Computed values

1. CuHg2AlS4 (I-4), F replacing S (FS), at the chemical potential limit most favorable to the defect: r²SCAN with HSE06 band edges formation energy with Fermi level at valence band top (charge +1) 0.35 eV, formation energy with Fermi level at valence band top (charge -1) 2.44 eV
2. Zn2SnSiN4 (Pmn21), electrons: HSE06 + SOC Seebeck coefficient at 300 K (doping 1e+18 per cm³) -315 μV/K, Seebeck coefficient at 300 K (doping 1e+19 per cm³) -138 μV/K, Seebeck coefficient at 300 K (doping 1e+20 per cm³) -37 μV/K
3. Ag2GaAlTe4 (I-4), antisite Ag on the Ga sublattice (AgGa): r²SCAN+rVV10 with HSE06 band edges (remark: further charges may be stable) transition level above valence band (-1/-2) 0.86 eV, transition level below conduction band (-1/-2) 0.78 eV
4. rutile (titanium dioxide), defect pair of Al replacing Ti and Ga replacing Ti (AlTi–GaTi): HSE06 (remark: sensitive to the host's soft mode; the host may rearrange around Al_Ti–Ga_Ti(+1); shallow levels aren't counted) highest stable charge 1 e
5. HgIn4As4Te (R3m): SevenNet-l3i5+D3(BJ) (machine-learned potential) volume 29.8 Å³/atom
6. YInCO (P6_3mc): OFR2 mean electron mass 0.27 m_e
7. SrCrVO5 (C2/c): r²SCAN+U (remark: elastically unstable) elastic constant (C11) 181 GPa, elastic constant (C12) 60.4 GPa, elastic constant (C13) 46.0 GPa, elastic constant (C22) 250 GPa, elastic constant (C23) 77.2 GPa, elastic constant (C33) 200 GPa
8. AuZrPO5 (C2/c): SevenNet-l3i5 (machine-learned potential) energy of formation -2.13 eV/atom
9. SrRhAl3 (P4/nmm): r2SCAN field gradient Vzz (Sr) 2.37 ×10²¹ V/m², field gradient's asymmetry (Sr) 0.00, quadrupole coupling size (Sr) 17.4 MHz, highest NQR line (Sr) 2.91 MHz, field gradient Vzz (Rh) 0.98 ×10²¹ V/m², field gradient's asymmetry (Rh) 0.00
10. Ta4NiAl (P4/mcc), (101) surface plane, spin-paired calculation: r2SCAN surface energy 2.80 J/m2
11. Ba2Sr6IrPd (Fm-3m): r2SCAN electrons outside the atoms per formula unit 0.44
12. double perovskite La2ZnPtO6, interstitial O (O_i), at the chemical potential limit most favorable to the defect: r²SCAN with HSE06 band edges (remark: further charges may be stable) formation energy with Fermi level at valence band top (charge 0) 2.81 eV, formation energy with Fermi level at valence band top (charge -1) 5.24 eV, formation energy with Fermi level at valence band top (charge -2) 7.20 eV
13. Co2Ni9Ga (P4/mmm): r²SCAN + SOC spin magnetisation 0.87 T
14. Ba4SrGa5Sn (P-6m2): r2SCAN resistivity times mean free path along worst axis 58.1 ×10⁻¹⁶ Ω m²
15. Ti6NbRu5 (Immm): r2SCAN plasma frequency 4.72 eV, rms Fermi velocity 4.38 ×10⁵ m/s, resistivity times mean free path 10.4 ×10⁻¹⁶ Ω m², lowest plasma frequency 4.06 eV, highest plasma frequency 5.19 eV, resistivity times mean free path along best axis 9.10 ×10⁻¹⁶ Ω m²
16. hexagonal WN(10-10)/cubic HoAs(100) junction: r²SCAN+rVV10 work of separation 0.98 J/m², shortest distance across 2.63 Å, contact potential 1.01 eV
17. BaMgO2 (Cmcm): r2SCAN mean lattice thermal conductivity at 300 K 6.920 W/(m K), mean lattice thermal conductivity at 300 K with a single isotope of each element 6.996 W/(m K)
18. Na3OCl (Pm-3m), Se replacing Cl (SeCl): r²SCAN with HSE06 band edges (remark: further charges may be stable) unpaired electrons (charge 0) 1, unpaired electrons (charge -1) 0.00
19. M'-yttrium tantalate, F replacing O (FO), Wyckoff position 4g (0.25, 0.08, 0.6), chemical potential limit giving the lowest defect formation energy: r²SCAN with HSE06 band edges (remark: further charges may be stable) formation energy with Fermi level in mid gap -0.73 eV
20. monoclinic hafnium oxide, defect pair of Nb replacing Hf and the Hf vacancy (NbHf–VHf): HSE06 (remark: Nb_Hf–v_Hf(-4) may not be converged; Nb_Hf–v_Hf can rearrange into a lower defect) net spin moment (charge -4) 1 μB
21. Ag2CoV2S6 (C2/m): r2SCAN energy above hull 45 meV/atom, cohesive energy 4.11 eV/atom, density 4.44 g/cm³
22. La2CuIn2 (C2/m): r2SCAN nearest neighbours (Cu–In) 2.71 Å, nearest neighbours (La–Cu) 3.29 Å, nearest neighbours (La–In) 3.30 Å
23. MnAl2TeO8 (Cmmm): r²SCAN + SOC magnetic anisotropy constant 0.11 MJ/m³, magnetic anisotropy energy 0.081 meV per magnetic atom
24. TaRu2 (Pnma), (100) surface plane: r²SCAN+rVV10 work function 4.28 eV
25. Mg2BiSe (R-3m): r2SCAN interband ε2 (0.5 eV) 0.48, interband ε2 (0.75 eV) 0.50, interband ε2 (1 eV) 0.49, interband ε2 (1.25 eV) 0.92, interband ε2 (1.5 eV) 5.7, interband ε2 (2 eV) 7.1
26. Ag2PoSe3 (C2/c): r²SCAN+rVV10 plasma frequency 1.57 eV, rms Fermi velocity 3.94 ×10⁵ m/s, resistivity times mean free path 84.8 ×10⁻¹⁶ Ω m², lowest plasma frequency 0.90 eV, highest plasma frequency 1.92 eV, resistivity times mean free path along best axis 58.6 ×10⁻¹⁶ Ω m²
27. YNi2Tl (Pmma): r2SCAN electrons per atom (filled shells, Tl 6p) 2.3, band centre from the Fermi level (filled shells, Tl 6p) -2.73 eV
28. NbWS4 (R3m), neutral antisite W on the Nb sublattice (WNb) (site 2 of 2), 36-atom simulation cell, with respect to the elemental phases: HSE06+D3(BJ) (remark: doubtful: it includes the strain energy of another functional's geometry) defect formation energy 0.78 eV
29. AgSiF5 (C2/c), evaluated at temperature T = 300 K: r2SCAN median free path (heat carriers) 2.0 nm, median speed (heat carriers) 2.4 km/s, median lifetime (heat carriers) 0.59 ps
30. LaNiC (P4_2/mmc): r2SCAN field gradient Vzz (La) -15.0 ×10²¹ V/m², field gradient's asymmetry (La) 0.00, quadrupole coupling size (La) 74.7 MHz, highest NQR line (La) 16.0 MHz, field gradient Vzz (Ni) -4.89 ×10²¹ V/m², field gradient's asymmetry (Ni) 0.41
31. Li2SrCeCl8 (P2/m): HSE06 calculated band gap 2.61 eV
32. Ba3Al4O9 (P-1), self-localized hole: r2SCAN trapping energy 0.79 eV, level above valence band 1.98 eV, distortion energy 1.19 eV, hopping barrier 0.36 eV